{"formula": "monoclinic Ag8Sn3", "sg": "C2/m", "xc": "DFT (PBEsol)", "lowest optical phonon at the zone centre (negative if imaginary) [cm⁻¹]": 44.87}